Simulation summary

Compound	Space group	Functional	Remark	Enthalpy of mixing ΔH_mix from the Pm-3m end members Fe3Pt and Cu3Pt [meV per atom]
Fe2CuPt	P4/mmm	PBEsol	doubtful: the cell and its end members may not have kept one structure	4.996